Formula; Space group; Theory; Remark; Result
ZrTaZn6; P4/mmm; r2SCAN meta-GGA; -; "ρ 8.89 g/cm^3; signed distance to the hull of all other phases (positive above) 49 meV atom⁻¹; cohesive energy per atom 3.00 eV atom⁻¹; DOS at EF 0.46 per eV per atom"
CrVMoN3; P3m1; DFT (PBEsol); doubtful; enthalpy of formation -0.7 eV atom⁻¹